Simulation summary

monoclinic BaW₂TeO₉ (space group P2₁) / r²SCAN shifted to the HSE06 gap / direct-transition absorption onset at α = 1 × 10⁴ cm⁻¹: 4.77 eV / theoretical energy difference ΔE (absorption onset minus band gap): 0.14 eV / direct-transition absorption onset at α = 10 × 10⁴ cm⁻¹: 4.83 eV / optical absorption coefficient for vertical transitions at a wavelength of 589 nm: 0.00 per μm / ideal solar cell efficiency for a 0.5 μm thick absorber with direct absorption only: 0.0 %
monoclinic C₁₀H₂N₄O₈Pb₃ (space group C2/c) / r²SCAN+rVV10 shifted to the HSE06 gap / direct-transition absorption onset at α = 1 × 10⁴ cm⁻¹: 4.36 eV / theoretical energy difference ΔE (absorption onset minus band gap): 0.17 eV / direct-transition absorption onset at α = 10 × 10⁴ cm⁻¹: 4.47 eV / optical absorption coefficient for vertical transitions at a wavelength of 589 nm: 0.00 per μm / ideal solar cell efficiency for a 0.5 μm thick absorber with direct absorption only: 0.0 %
monoclinic Cs₆AtBr₅ (space group C2/m) / r²SCAN+rVV10 shifted to the HSE06 gap / direct-transition absorption onset at α = 1 × 10⁴ cm⁻¹: 4.85 eV / theoretical energy difference ΔE (absorption onset minus band gap): 0.07 eV / direct-transition absorption onset at α = 10 × 10⁴ cm⁻¹: 5.57 eV / optical absorption coefficient for vertical transitions at a wavelength of 589 nm: 0.00 per μm / ideal solar cell efficiency for a 0.5 μm thick absorber with direct absorption only: 0.0 %
monoclinic SrPb(OH)₂Br₂ (space group Cm) / r²SCAN shifted to the HSE06 gap / direct-transition absorption onset at α = 1 × 10⁴ cm⁻¹: 4.22 eV / theoretical energy difference ΔE (absorption onset minus band gap): 0.02 eV / direct-transition absorption onset at α = 10 × 10⁴ cm⁻¹: 4.78 eV / optical absorption coefficient for vertical transitions at a wavelength of 589 nm: 0.00 per μm / ideal solar cell efficiency for a 0.5 μm thick absorber with direct absorption only: 0.0 %
trigonal magnesium aluminate (space group P3m1) / r²SCAN shifted to the HSE06 gap / direct-transition absorption onset at α = 1 × 10⁴ cm⁻¹: 6.80 eV / theoretical energy difference ΔE (absorption onset minus band gap): 0.12 eV / direct-transition absorption onset at α = 10 × 10⁴ cm⁻¹: 7.74 eV / optical absorption coefficient for vertical transitions at a wavelength of 589 nm: 0.00 per μm / ideal solar cell efficiency for a 0.5 μm thick absorber with direct absorption only: 0.0 %
orthorhombic Rb₂MgH₃F (space group Immm) / r²SCAN shifted to the HSE06 gap / direct-transition absorption onset at α = 1 × 10⁴ cm⁻¹: 4.76 eV / theoretical energy difference ΔE (absorption onset minus band gap): 0.34 eV / direct-transition absorption onset at α = 10 × 10⁴ cm⁻¹: 5.11 eV / optical absorption coefficient for vertical transitions at a wavelength of 589 nm: 0.00 per μm / ideal solar cell efficiency for a 0.5 μm thick absorber with direct absorption only: 0.0 %
rhombohedral LiPbF₃ (space group R3c) / r²SCAN shifted to the HSE06 gap / direct-transition absorption onset at α = 1 × 10⁴ cm⁻¹: 5.67 eV / theoretical energy difference ΔE (absorption onset minus band gap): 0.00 eV / direct-transition absorption onset at α = 10 × 10⁴ cm⁻¹: 5.81 eV / optical absorption coefficient for vertical transitions at a wavelength of 589 nm: 0.00 per μm / ideal solar cell efficiency for a 0.5 μm thick absorber with direct absorption only: 0.0 %
monoclinic Al₂UO₆ (space group C2/m) / r²SCAN shifted to the HSE06 gap / direct-transition absorption onset at α = 1 × 10⁴ cm⁻¹: 3.41 eV / theoretical energy difference ΔE (absorption onset minus band gap): 0.24 eV / direct-transition absorption onset at α = 10 × 10⁴ cm⁻¹: 3.63 eV / optical absorption coefficient for vertical transitions at a wavelength of 589 nm: 0.00 per μm / ideal solar cell efficiency for a 0.5 μm thick absorber with direct absorption only: 1.5 %